{"compound": "Al₀.₀₆₂₅Ga₀.₉₃₇₅N/In₀.₁₂₅Ga₀.₈₇₅N heterojunction, (0001) orientation, at the in-plane lattice constant of GaN", "method": "HSE06+SOC", "remark": "this method failed a lab check: barrier for holes", "barrier height for holes going from Al₀.₀₆₂₅Ga₀.₉₃₇₅N to In₀.₁₂₅Ga₀.₈₇₅N [eV]": -0.192}
{"compound": "β-In₀.₂₅Ga₁.₇₅O₃/β-Al₀.₅In₀.₂₅Ga₁.₂₅O₃ heterojunction, (010) orientation, at the in-plane lattice constant of β-Al₀.₂₅In₀.₂₅Ga₁.₅O₃", "method": "a dielectric-dependent hybrid+SOC", "remark": "this method failed a lab check: barrier for holes", "barrier height for holes going from β-In₀.₂₅Ga₁.₇₅O₃ to β-Al₀.₅In₀.₂₅Ga₁.₂₅O₃ [eV]": -0.115}
{"compound": "Cd0.875Mg0.125S0.75Te0.25/In0.75Ga0.25As on Hg0.3125Mg0.6875Se(110)", "method": "HSE06+SOC", "barrier height for holes going from Cd₀.₈₇₅Mg₀.₁₂₅S₀.₇₅Te₀.₂₅ to In₀.₇₅Ga₀.₂₅As [eV]": -0.818, "calculated band gap of Cd₀.₈₇₅Mg₀.₁₂₅S₀.₇₅Te₀.₂₅ [eV]": 1.589, "calculated band gap of In₀.₇₅Ga₀.₂₅As [eV]": 0.365}
{"compound": "β-Al₀.₂₅Ga₁.₇₅O₃/β-Al₀.₇₅In₀.₂₅GaO₃ heterojunction, (001) orientation, at the in-plane lattice constant of β-Al₀.₇₅In₀.₂₅GaO₃", "method": "a dielectric-dependent hybrid+SOC", "remark": "this method failed a lab check: barrier for holes", "barrier height for holes going from β-Al₀.₂₅Ga₁.₇₅O₃ to β-Al₀.₇₅In₀.₂₅GaO₃ [eV]": 0.011}
{"compound": "β-Al0.5Ga1.5O3/β-Al0.75In0.25GaO3 on β-Ga2O3(010)", "method": "a dielectric-dependent hybrid+SOC", "remark": "this method failed a lab check: barrier for holes", "barrier height for holes going from β-Al₀.₅Ga₁.₅O₃ to β-Al₀.₇₅In₀.₂₅GaO₃ [eV]": 0.0528}
{"compound": "BaTiO₃/AgNb₀.₂₅Sb₀.₇₅O₃ heterojunction, (001) orientation, at the in-plane lattice constant of SrTiO₃", "method": "a dielectric-dependent hybrid+SOC", "barrier height for holes going from BaTiO₃ to AgNb₀.₂₅Sb₀.₇₅O₃ [eV]": -0.236, "calculated band gap of BaTiO₃ [eV]": 3.203, "calculated band gap of AgNb₀.₂₅Sb₀.₇₅O₃ [eV]": 2.290}
{"compound": "In₀.₂₅Ga₀.₇₅N/GaN heterojunction, (101̄0) orientation, at the in-plane lattice constant of GaN", "method": "HSE06+SOC", "remark": "this method failed a lab check: barrier for holes", "barrier height for holes going from In₀.₂₅Ga₀.₇₅N to GaN [eV]": 0.204}
{"compound": "La0.5Bi0.5LuO3/SrZrO3 on La0.5Bi0.5LuO3(001)", "method": "a dielectric-dependent hybrid+SOC", "barrier height for holes going from La₀.₅Bi₀.₅LuO₃ to SrZrO₃ [eV]": 1.02, "calculated band gap of La₀.₅Bi₀.₅LuO₃ [eV]": 3.99, "calculated band gap of SrZrO₃ [eV]": 5.86}
{"compound": "CaSn0.5Ti0.5O3/Ca0.5Pb0.5Sn0.5Ti0.5O3 on SrTiO3(001)", "method": "a dielectric-dependent hybrid+SOC", "barrier height for holes going from CaSn₀.₅Ti₀.₅O₃ to Ca₀.₅Pb₀.₅Sn₀.₅Ti₀.₅O₃ [eV]": -1.58, "calculated band gap of CaSn₀.₅Ti₀.₅O₃ [eV]": 5.27, "calculated band gap of Ca₀.₅Pb₀.₅Sn₀.₅Ti₀.₅O₃ [eV]": 3.42}
{"compound": "β-Al0.25In0.5Ga1.25O3/β-In0.5Ga1.5O3 on β-Al0.25In0.5Ga1.25O3(010)", "method": "a dielectric-dependent hybrid+SOC", "remark": "this method failed a lab check: barrier for holes", "barrier height for holes going from β-Al₀.₂₅In₀.₅Ga₁.₂₅O₃ to β-In₀.₅Ga₁.₅O₃ [eV]": 0.065}
{"compound": "Al₀.₃₇₅Ga₀.₆₂₅N/Al₀.₂₅Ga₀.₇₅N heterojunction, (0001) orientation, at the in-plane lattice constant of Al₀.₈₇₅Ga₀.₁₂₅N", "method": "HSE06+SOC", "remark": "this method failed a lab check: barrier for holes", "barrier height for holes going from Al₀.₃₇₅Ga₀.₆₂₅N to Al₀.₂₅Ga₀.₇₅N [eV]": -0.115}
{"compound": "In0.3125Ga0.6875As0.4375P0.125Sb0.4375/Hg0.375Mg0.625Se0.8125Te0.1875 on InAs(110)", "method": "HSE06+SOC", "barrier height for holes going from In₀.₃₁₂₅Ga₀.₆₈₇₅As₀.₄₃₇₅P₀.₁₂₅Sb₀.₄₃₇₅ to Hg₀.₃₇₅Mg₀.₆₂₅Se₀.₈₁₂₅Te₀.₁₈₇₅ [eV]": 1.115, "calculated band gap of In₀.₃₁₂₅Ga₀.₆₈₇₅As₀.₄₃₇₅P₀.₁₂₅Sb₀.₄₃₇₅ [eV]": 0.220, "calculated band gap of Hg₀.₃₇₅Mg₀.₆₂₅Se₀.₈₁₂₅Te₀.₁₈₇₅ [eV]": 1.528}
{"compound": "SrSn₀.₅Ti₀.₅O₃/BiAl₀.₂₅Lu₀.₇₅O₃ heterojunction, (001) orientation, at the in-plane lattice constant of SrSn₀.₅Ti₀.₅O₃", "method": "a dielectric-dependent hybrid+SOC", "barrier height for holes going from SrSn₀.₅Ti₀.₅O₃ to BiAl₀.₂₅Lu₀.₇₅O₃ [eV]": -1.001, "calculated band gap of SrSn₀.₅Ti₀.₅O₃ [eV]": 5.251, "calculated band gap of BiAl₀.₂₅Lu₀.₇₅O₃ [eV]": 3.500}
{"compound": "CdS₀.₅Te₀.₅/InAs₀.₆₈₇₅Sb₀.₃₁₂₅ heterojunction, (110) orientation, at the in-plane lattice constant of CdS₀.₅Te₀.₅", "method": "HSE06+SOC", "remark": "a layer has next to no gap", "barrier height for holes going from CdS₀.₅Te₀.₅ to InAs₀.₆₈₇₅Sb₀.₃₁₂₅ [eV]": -0.781, "calculated band gap of CdS₀.₅Te₀.₅ [eV]": 1.338, "calculated band gap of InAs₀.₆₈₇₅Sb₀.₃₁₂₅ [eV]": 0.016}